Calculated properties

Q: What does DD-RSH-CAM give for Al on Zr's site in ZrTiO4 (space group P2/c)?
A: The transition level above valence band (+1/0) is 1.19 eV, the transition level below conduction band (+1/0) is 4.44 eV, the transition level above valence band (0/-1) is 1.43 eV and the transition level below conduction band (0/-1) is 4.20 eV.

Q: What does HSE06 give for interstitial Ge in MgGeAs2 (space group I-42d) (remark: further charges may be stable)?
A: The transition level above valence band (+2/+1) is 0.87 eV, the transition level below conduction band (+2/+1) is 0.66 eV, the transition level above valence band (+1/0) is 1.05 eV and the transition level below conduction band (+1/0) is 0.48 eV.

Q: What does r²SCAN+rVV10 with HSE06 band edges give for the $\mathrm{Li_{Mg}}$ defect in MgAg$_2$SiTe$_4$ (space group I$\bar{4}$2m)?
A: The transition level above valence band (0/-1) is 0.07 eV and the transition level below conduction band (0/-1) is 1.35 eV.

Q: What does HSE06 give for V on Ga's site in ZnInGaO4 (space group R3m)?
A: The transition level above valence band (+2/+1) is 1.11 eV, the transition level below conduction band (+2/+1) is 1.92 eV, the transition level above valence band (+1/0) is 2.26 eV and the transition level below conduction band (+1/0) is 0.77 eV.

Task: estimate the HSE06 result for the $\mathrm{Ge_{i}}$ defect in cadmium germanium diphosphide chalcopyrite (remark: further charges may be stable).
Answer: transition level above valence band (+2/0) 0.84 eV and transition level below conduction band (+2/0) 0.83 eV

Q: What does r²SCAN+rVV10 with HSE06 band edges give for the $\mathrm{Pm_{Cd}}$ defect in Cd$_2$MgTe$_3$ (space group Cc) (Wyckoff position 4a (0.0, 0.25, 0.5)) (remark: 4f levels left out)?
A: The transition level above valence band (+1/0) is 2.12 eV and the transition level below conduction band (+1/0) is 0.02 eV.

Q: What does DD-RSH-CAM give for Sc on W's site in Sc2W3O12 (space group Pbcn) (site 8d at 0.14 0.4 0.38)?
A: The transition level above valence band (+3/+2) is 2.52 eV, the transition level below conduction band (+3/+2) is 5.74 eV, the transition level above valence band (+2/+1) is 3.53 eV, the transition level below conduction band (+2/+1) is 4.72 eV, the transition level above valence band (+1/0) is 4.12 eV and the transition level below conduction band (+1/0) is 4.13 eV.

Q: What does HSE06 give for the $\mathrm{Va_{As}}$ defect in barium orthoarsenate (space group R$\bar{3}$m) (remark: further charges may be stable)?
A: The transition level above valence band (+2/+1) is 1.71 eV, the transition level below conduction band (+2/+1) is 4.57 eV, the transition level above valence band (+1/-1) is 3.17 eV, the transition level below conduction band (+1/-1) is 3.11 eV, the transition level above valence band (-1/-3) is 3.75 eV and the transition level below conduction band (-1/-3) is 2.53 eV.

Task: estimate the HSE06 result for the $\mathrm{Li_{Be}}$ defect in Be$_2$ZnSe$_3$ (space group Cc) (Wyckoff position 4a (0.0, 0.25, 0.5)).
Answer: transition level above valence band (0/-1) 0.10 eV and transition level below conduction band (0/-1) 3.43 eV

Task: estimate the DD-RSH-CAM result for the $\mathrm{Al_{Sn}}$ defect in rutile stannic oxide.
Answer: transition level above valence band (+2/+1) 0.32 eV, transition level below conduction band (+2/+1) 3.81 eV, transition level above valence band (+1/0) 1.42 eV, transition level below conduction band (+1/0) 2.72 eV, transition level above valence band (0/-1) 1.99 eV and transition level below conduction band (0/-1) 2.14 eV

Task: estimate the DD-RSH-CAM result for the $\mathrm{Va_{Te}}$ defect in ScTbRb$_2$Te$_4$ (space group P2/m) (Wyckoff 2n, x = 0.28, y = 0.5, z = 0.31) (remark: further charges may be stable; 4f levels left out).
Answer: transition level above valence band (+2/+1) 1.38 eV and transition level below conduction band (+2/+1) 0.73 eV

Task: estimate the r²SCAN with HSE06 band edges result for the $\mathrm{F_{O}}$ defect in hexagonal perovskite Ta$_4$Ba$_5$O$_{15}$ (Wyckoff 6i, at 0.16 0.84 0.39 in direct coordinates) (remark: further charges may be stable).
Answer: transition level above valence band (+1/0) 4.14 eV and transition level below conduction band (+1/0) 0.39 eV

Q: What does HSE06 give for the $\mathrm{Pm_{Hg}}$ defect in ordered Mg$_{0.25}$Hg$_{0.75}$Te (space group P$\bar{4}$3m) (remark: 4f levels left out)?
A: The transition level above valence band (+1/0) is 0.77 eV and the transition level below conduction band (+1/0) is 0.00 eV.

Q: What does HSE06 give for Mg on Cu's site in kesterite Cu2ZnSnSe4 (space group I-4) (site 2c at 0 0.5 0.25)?
A: The transition level above valence band (+1/0) is 0.99 eV and the transition level below conduction band (+1/0) is 0.00 eV.

Q: What does r²SCAN with HSE06 band edges give for the $\mathrm{Mo_{As}}$ defect in xenotime-type scandium orthoarsenate?
A: The transition level above valence band (+1/0) is 4.26 eV, the transition level below conduction band (+1/0) is 1.75 eV, the transition level above valence band (-2/-3) is 5.41 eV and the transition level below conduction band (-2/-3) is 0.59 eV.

Q: What does HSE06 give for Ga on Ge's site in Ge8Se7S (space group P-1) (site 2i at 0.35 0.46 0.12) (remark: further charges may be stable)?
A: The transition level above valence band (+1/-1) is 0.50 eV and the transition level below conduction band (+1/-1) is 0.93 eV.

Task: estimate the HSE06 result for the $\mathrm{Va_{Hf}}$-$\mathrm{H_{i}}$ complex in ferroelectric orthorhombic hafnium dioxide (remark: the host may rearrange around v_Hf–H_i(+1); the host may rearrange around v_Hf–H_i(0)).
Answer: transition level above valence band (+1/0) 1.35 eV and transition level below conduction band (+1/0) 4.73 eV

Task: estimate the r²SCAN+rVV10 with HSE06 band edges result for the $\mathrm{Va_{Ge}}$ defect in CuLa$_3$GeSe$_7$ (space group P6$_3$).
Answer: transition level above valence band (+2/+1) 0.55 eV, transition level below conduction band (+2/+1) 1.59 eV, transition level above valence band (+1/0) 0.85 eV, transition level below conduction band (+1/0) 1.29 eV, transition level above valence band (0/-2) 0.93 eV and transition level below conduction band (0/-2) 1.21 eV

Q: What does r²SCAN with HSE06 band edges give for the $\mathrm{Va_{N}}$ defect in Tb$_3$ONSe$_2$ (space group C2/m) (remark: further charges may be stable; 4f levels left out)?
A: The transition level above valence band (+3/+2) is 1.02 eV, the transition level below conduction band (+3/+2) is 1.92 eV, the transition level above valence band (+2/+1) is 1.76 eV and the transition level below conduction band (+2/+1) is 1.17 eV.

Q: What does PBE0 give for the $\mathrm{Fe_{Ga}}$-$\mathrm{In_{Ga}}$ complex in β-gallia?
A: The transition level above valence band (+1/0) is 1.06 eV and the transition level above valence band (0/-1) is 4.15 eV.

Task: estimate the r²SCAN+rVV10 with HSE06 band edges result for the $\mathrm{H_{i}}$ defect in rhombohedral bismuth iodide (space group R$\bar{3}$) (remark: further charges may be stable).
Answer: transition level above valence band (+1/-1) 1.85 eV and transition level below conduction band (+1/-1) 1.23 eV

Q: What does r²SCAN with HSE06 band edges give for the $\mathrm{O_{As}}$ defect in ordered TiRhSb$_{0.5}$As$_{0.5}$ (space group Pm) (Wyckoff position 1a (0.25, 0, 0.24)) (remark: further charges may be stable)?
A: The transition level above valence band (0/-1) is 0.34 eV, the transition level below conduction band (0/-1) is 1.16 eV, the transition level above valence band (-1/-2) is 0.80 eV, the transition level below conduction band (-1/-2) is 0.69 eV, the transition level above valence band (-2/-3) is 1.10 eV and the transition level below conduction band (-2/-3) is 0.40 eV.

Task: estimate the HSE06 result for the $\mathrm{Si_{O}}$ defect in amorphous silicon-nitrogen-oxygen (40 at.% Si, 40 at.% N and 20 at.% O) (site-to-site average) (remark: this method failed its lab check in oxides; a learned potential made the glass).
Answer: transition level above valence band (-1/-2) 3.52 eV, transition level below conduction band (-1/-2) 1.16 eV, transition level above valence band (+2/0) 1.79 eV, transition level below conduction band (+2/0) 2.90 eV, transition level above valence band (0/-2) 3.47 eV and transition level below conduction band (0/-2) 1.22 eV

Q: What does HSE06 give for vanadium incorporated on the Mg sublattice in Mg$_3$TeSe$_2$ (space group Cc) (Wyckoff position 4a (0.03, 0.41, 0.02))?
A: The transition level above valence band (+1/0) is 1.31 eV and the transition level below conduction band (+1/0) is 1.93 eV.

Task: estimate the HSE06 result for the $\mathrm{Ge_{As}}$ defect in diarsenic pentoxide (space group P4$_1$2$_1$2) (Wyckoff position 4a (0.1, 0.1, 0)).
Answer: transition level above valence band (+1/0) 0.63 eV, transition level below conduction band (+1/0) 3.06 eV, transition level above valence band (0/-1) 1.07 eV and transition level below conduction band (0/-1) 2.62 eV

Task: estimate the r²SCAN result for O on S's site next to a vacancy of W in 2H-WS2 (space group P63/mmc).
Answer: transition level above valence band (0/-1) 0.01 eV and transition level above valence band (-1/-2) 0.59 eV

Q: What does r²SCAN with HSE06 band edges give for the $\mathrm{Sb_{Nb}}$ defect in ferroelectric LN (space group R3c) (remark: further charges may be stable; Its formation energy is below zero at every Fermi level, so either the crystal takes up this defect in bulk, or a competing phase that would limit it isn't listed)?
A: The transition level above valence band (+1/0) is 1.00 eV and the transition level below conduction band (+1/0) is 4.03 eV.

Task: estimate the r²SCAN with HSE06 band edges result for F on O's site in K-phase YSiO2N (space group C2/c) (site 8f at 0.14 0.15 0.2) (remark: further charges may be stable; By its imaginary polar vibration the perfect crystal would distort at 0 K, and these numbers are for the undistorted form).
Answer: transition level above valence band (+1/-1) 4.17 eV and transition level below conduction band (+1/-1) 1.60 eV

Task: estimate the r²SCAN with HSE06 band edges result for the $\mathrm{Va_{O}}$ defect in Y$_2$Ba$_2$O$_5$ (space group C2/m) (Wyckoff position 2a (0, 0, 0)) (remark: further charges may be stable).
Answer: transition level above valence band (+2/+1) 2.77 eV, transition level below conduction band (+2/+1) 1.58 eV, transition level above valence band (+1/0) 3.78 eV and transition level below conduction band (+1/0) 0.57 eV

Task: estimate the HSE06 result for the $\mathrm{La_{Ca}}$ defect in Bi$_2$CaBa$_2$ (space group Cmc2$_1$).
Answer: transition level above valence band (+1/0) 1.34 eV and transition level below conduction band (+1/0) 0.02 eV

Q: What does r²SCAN with HSE06 band edges give for the $\mathrm{Va_{O}}$ defect in BaZn$_3$V$_2$O$_{10}$H$_2$ (space group R$\bar{3}$m) (Wyck. 18h, x/a = 0.16, y/b = 0.84, z/c = 0.56) (remark: further charges may be stable; By its imaginary polar vibration the perfect crystal would distort at 0 K, and these numbers are for the undistorted form)?
A: The transition level above valence band (+2/+1) is 3.07 eV and the transition level below conduction band (+2/+1) is 1.59 eV.

Task: estimate the DD-RSH-CAM result for the $\mathrm{F_{O}}$ defect in barite (barium sulphate) (on the 4c site with fractional coordinates (0.19, 0.25, 0.55)).
Answer: transition level above valence band (+1/-1) 5.41 eV and transition level below conduction band (+1/-1) 5.26 eV